Computed values

Ag5Zn5Ga2 [C2/m] by r2SCAN meta-GGA → color coordinate L* 91, a* value 0.00, colour coordinate b* 2, C* 2